{"compound": "YSbF8", "space_group": "No. 11", "method": "r2SCAN + spin-orbit coupling", "valence spin splitting [meV]": 0.00, "valence spin splitting coefficient α [eV Å]": 0.00, "conduction spin splitting [meV]": 0.00, "conduction spin splitting coefficient α [eV Å]": 0.00}
{"compound": "NaLiTeCl6", "space_group": "No. 163", "method": "r2SCAN + spin-orbit coupling", "valence spin splitting [meV]": 0.00, "valence spin splitting coefficient α [eV Å]": 0.00, "conduction spin splitting [meV]": 0.00, "conduction spin splitting coefficient α [eV Å]": 0.00}
{"compound": "Ba5Ta4O15", "space_group": "No. 164", "method": "r2SCAN + spin-orbit coupling", "valence spin splitting [meV]": 0.00, "valence spin splitting coefficient α [eV Å]": 0.00, "conduction split off energy [eV]": 0.34, "conduction spin splitting [meV]": 0.00, "conduction spin splitting coefficient α [eV Å]": 0.00}
{"compound": "ScCl3·6H2O", "space_group": "No. 14", "method": "r2SCAN + spin-orbit coupling", "valence spin splitting [meV]": 0.00, "valence spin splitting coefficient α [eV Å]": 0.00, "conduction spin splitting [meV]": 0.00, "conduction spin splitting coefficient α [eV Å]": 0.00}
{"compound": "Rb2SnTe2S", "space_group": "No. 2", "method": "r2SCAN + spin-orbit coupling", "valence spin splitting [meV]": 0.00, "valence spin splitting coefficient α [eV Å]": 0.00, "conduction spin splitting [meV]": 0.00, "conduction spin splitting coefficient α [eV Å]": 0.00}
{"compound": "CH3NH3AsO2·H2O", "space_group": "No. 4", "method": "r2SCAN + spin-orbit coupling", "valence spin splitting [meV]": 0.00, "conduction spin splitting [meV]": 22}
{"compound": "C15H13FO2", "space_group": "No. 2", "method": "r2SCAN + spin-orbit coupling", "valence spin splitting [meV]": 0.00, "valence spin splitting coefficient α [eV Å]": 0.00, "conduction spin splitting [meV]": 0.00, "conduction spin splitting coefficient α [eV Å]": 0.00}
{"compound": "Cu2InAlSe2S2", "space_group": "C2", "method": "r2SCAN + spin-orbit coupling", "valence spin splitting [meV]": 1, "valence spin splitting coefficient α [eV Å]": 0.06, "conduction spin splitting [meV]": 1, "conduction spin splitting coefficient α [eV Å]": 0.12}
{"compound": "La2YAgS5", "space_group": "No. 36", "method": "r2SCAN + spin-orbit coupling", "valence spin splitting [meV]": 0.00, "valence spin splitting coefficient α [eV Å]": 0.14, "conduction spin splitting [meV]": 0.00}
{"compound": "PNH3F5", "space_group": "No. 14", "method": "r2SCAN + spin-orbit coupling", "valence spin splitting [meV]": 0.00, "valence spin splitting coefficient α [eV Å]": 0.00, "conduction spin splitting [meV]": 0.00, "conduction spin splitting coefficient α [eV Å]": 0.00}
{"compound": "KInSiS4", "space_group": "No. 63", "method": "r2SCAN + spin-orbit coupling", "valence spin splitting [meV]": 0.00, "valence spin splitting coefficient α [eV Å]": 0.00, "conduction spin splitting [meV]": 0.00, "conduction spin splitting coefficient α [eV Å]": 0.00}
{"compound": "C6H4F2", "space_group": "No. 14", "method": "r2SCAN + spin-orbit coupling", "valence spin splitting [meV]": 0.00, "valence spin splitting coefficient α [eV Å]": 0.00, "conduction spin splitting [meV]": 0.00, "conduction spin splitting coefficient α [eV Å]": 0.00}
{"compound": "NaZn4P3", "space_group": "No. 166", "method": "r2SCAN + spin-orbit coupling", "valence spin splitting [meV]": 0.00, "valence spin splitting coefficient α [eV Å]": 0.00, "conduction spin splitting [meV]": 0.00, "conduction spin splitting coefficient α [eV Å]": 0.00}
{"compound": "ZnSbF7", "space_group": "No. 74", "method": "r2SCAN + spin-orbit coupling", "valence spin splitting [meV]": 0.00, "valence spin splitting coefficient α [eV Å]": 0.00, "conduction spin splitting [meV]": 0.00, "conduction spin splitting coefficient α [eV Å]": 0.00}
{"compound": "Ag7NbS6", "space_group": "No. 1", "method": "r2SCAN + spin-orbit coupling", "valence spin splitting [meV]": 12, "valence spin splitting coefficient α [eV Å]": 0.14, "conduction spin splitting [meV]": 0.00}
{"compound": "Ra3CdTa2O9", "space_group": "P-3m1", "method": "r2SCAN + spin-orbit coupling", "valence spin splitting [meV]": 0.00, "valence spin splitting coefficient α [eV Å]": 0.00, "conduction split off energy [eV]": 0.29, "conduction spin splitting [meV]": 0.00, "conduction spin splitting coefficient α [eV Å]": 0.00}
{"compound": "BaTeO4", "space_group": "No. 60", "method": "r2SCAN + spin-orbit coupling", "valence spin splitting [meV]": 0.00, "valence spin splitting coefficient α [eV Å]": 0.00, "conduction spin splitting [meV]": 0.00, "conduction spin splitting coefficient α [eV Å]": 0.00}
{"compound": "C7H7AgO3S", "space_group": "No. 14", "method": "r2SCAN + spin-orbit coupling", "valence spin splitting [meV]": 0.00, "valence spin splitting coefficient α [eV Å]": 0.00, "conduction spin splitting [meV]": 0.00, "conduction spin splitting coefficient α [eV Å]": 0.00}
{"compound": "BaSrPdF6", "space_group": "Aea2", "method": "r2SCAN + spin-orbit coupling", "valence spin splitting [meV]": 0.00, "conduction spin splitting [meV]": 1}
{"compound": "Ca5Ge3O11", "space_group": "P-1", "method": "r2SCAN + spin-orbit coupling", "valence spin splitting [meV]": 0.00, "valence spin splitting coefficient α [eV Å]": 0.00, "conduction spin splitting [meV]": 0.00, "conduction spin splitting coefficient α [eV Å]": 0.00}
{"compound": "LiAg2GaF6", "space_group": "P21/c", "method": "r2SCAN + spin-orbit coupling", "valence spin splitting [meV]": 0.00, "valence spin splitting coefficient α [eV Å]": 0.00, "conduction spin splitting [meV]": 0.00, "conduction spin splitting coefficient α [eV Å]": 0.00}
{"compound": "Sc4O4Se3", "space_group": "No. 38", "method": "r2SCAN + spin-orbit coupling", "valence spin splitting [meV]": 0.00, "conduction spin splitting [meV]": 0.00}
{"compound": "La5B4N9", "space_group": "No. 57", "method": "r2SCAN + spin-orbit coupling", "valence spin splitting [meV]": 0.00, "valence spin splitting coefficient α [eV Å]": 0.00, "conduction spin splitting [meV]": 0.00, "conduction spin splitting coefficient α [eV Å]": 0.00}
{"compound": "K2CeCdS4", "space_group": "P2/m", "method": "r2SCAN + spin-orbit coupling", "valence spin splitting [meV]": 0.00, "valence spin splitting coefficient α [eV Å]": 0.00, "conduction spin splitting [meV]": 0.00, "conduction spin splitting coefficient α [eV Å]": 0.00}
{"compound": "C7H14Cl2N6OS2", "space_group": "No. 2", "method": "r2SCAN + spin-orbit coupling", "valence spin splitting [meV]": 0.00, "valence spin splitting coefficient α [eV Å]": 0.00, "conduction spin splitting [meV]": 0.00, "conduction spin splitting coefficient α [eV Å]": 0.00}
{"compound": "C12H6N2S4", "space_group": "No. 14", "method": "r2SCAN + spin-orbit coupling", "valence spin splitting [meV]": 0.00, "valence spin splitting coefficient α [eV Å]": 0.00, "conduction spin splitting [meV]": 0.00, "conduction spin splitting coefficient α [eV Å]": 0.00}
{"compound": "Rb2SiF6", "space_group": "P63mc", "method": "r2SCAN + spin-orbit coupling", "valence spin splitting [meV]": 0.00, "conduction spin splitting [meV]": 0.00}
{"compound": "IrAsCl2", "space_group": "No. 156", "method": "r2SCAN + spin-orbit coupling", "valence spin splitting [meV]": 75, "conduction spin splitting [meV]": 72}
{"compound": "KBiF6", "space_group": "No. 132", "method": "r2SCAN + spin-orbit coupling", "valence spin splitting [meV]": 0.00, "valence spin splitting coefficient α [eV Å]": 0.00, "conduction spin splitting [meV]": 0.00, "conduction spin splitting coefficient α [eV Å]": 0.00}
{"compound": "Rb3As5O9", "space_group": "No. 157", "method": "r2SCAN + spin-orbit coupling", "valence spin splitting [meV]": 0.00, "conduction spin splitting [meV]": 0.00, "conduction spin splitting coefficient α [eV Å]": 0.09}
{"compound": "C16H15FN4O", "space_group": "No. 2", "method": "r2SCAN + spin-orbit coupling", "valence spin splitting [meV]": 0.00, "valence spin splitting coefficient α [eV Å]": 0.00, "conduction spin splitting [meV]": 0.00, "conduction spin splitting coefficient α [eV Å]": 0.00}
{"compound": "C10H8Cl3N3OS", "space_group": "No. 2", "method": "r2SCAN + spin-orbit coupling", "valence spin splitting [meV]": 0.00, "valence spin splitting coefficient α [eV Å]": 0.00, "conduction spin splitting [meV]": 0.00, "conduction spin splitting coefficient α [eV Å]": 0.00}